Computed values

Pb₂Hg₂S₃Se (R3̄m) | DFT (LDA) | conventional cell volume (hexagonal axes, 24 atoms) 542.5 Å³
Pd₃In (Pm3̄m) | r²SCAN+D3(BJ)-ATM | conventional cell volume (4 atoms) 63.37 Å³
Sn₃S₄Se₂ (P3m1) | PBE+D3 | conventional cell volume (9 atoms) 220.1 Å³
MgZn₂Cl₆ (C2/m) | DFT (LDA) | conventional cell volume (Z = 2) 362.7 Å³